[r²SCAN] strontium zirconate (SrZrO3) [C2/m]: quadrupole coupling size (Zr) = 24.0 MHz, highest NQR line (Zr) = 6.51 MHz
[r2SCAN+rVV10] I-42d CuInSe2(103) on I-42d AgGaSe2(103), fit 2 (remark: not checked against measurements): valence offset (film less substrate) = 0.49 eV, conduction offset (film less substrate) = -0.32 eV
[r2SCAN+rVV10] Ga2Po5 [I4/m]: electron density of states mass = 0.38 m_e, effective density of conduction states at 300 K = 6e+18 per cm³, distance to the next conduction band = 0.84 eV, hole mass = 0.34 m_e, hole density of states mass = 3.5 m_e, effective density of valence states at 300 K = 1.6e+20 per cm³
[HSE] CsGaSb2 [Pna21]: calculated band gap = 1.72 eV
[r²SCAN] MgNi2P2 [I4/mmm]: bulk modulus = 145 GPa
[MACE-MPA-0 (machine-learned potential)] Fe4CoPd2Ni [P4/mmm]: bulk modulus = 159 GPa
[r²SCAN] BaScV2O8 [P-3m1]: interband ε2 (3 eV) = 0.22, interband ε2 (5 eV) = 3.1
[r²SCAN] NbFeIr [Imma]: magnetisation = 0.60 T, spin polarisation at Fermi level = -5 %
[r2SCAN, from the Fermi surface] Zn5Ga4Al [P4/mmm]: mean plasma frequency = 10.71 eV
[HSE06 + SOC] CdSbP [C2], mobile electrons: Seebeck coefficient at 300 K (doping 1e+18 per cm³) = -356 μV/K, Seebeck coefficient at 300 K (doping 1e+19 per cm³) = -171 μV/K, Seebeck coefficient at 300 K (doping 1e+20 per cm³) = -62 μV/K
[r²SCAN] Mg2Ir5AlB2 [P4/mbm]: bulk modulus = 234 GPa
[HSE] BaVRuO6 (11-20) [P312], 7.7 Å thick film (remark: not the ground state): net magnetic moment = 0.11 μB/atom
[GGA-PBEsol] Sr2PtZn [Amm2]: volume = 27.6 Å³/atom
[r²SCAN] sulvanite-type copper tantalum sulfide [P-43m]: mean longitudinal polar phonon = 48 meV
[GGA-PBEsol] AuAsF6 [Fm-3m]: volume = 18.5 Å³/atom
[r²SCAN] HfTiAl4 [F-43m], Zn dopant on an Al site, on 1 of 32 sublattice sites: lattice constant a = 7.335 Å, mean distance from the doped site to its 6 nearest neighbours = 2.554 Å, change in volume per atom = -0.299 %